HfPt₂Se₄Te₂ (Cm), ε_biax = -2% in the (001) plane
functional: r2SCAN+D3(BJ)
longest distance from Te to its first shell of neighbours: 2.907 Å
strain normal to the (001) plane: 2.361 %

TeS (P1), -1% biaxial strain in the (001) plane
functional: PBEsol
longest distance from Te to its first shell of neighbours: 2.568 Å
strain normal to the (001) plane: 0.643 %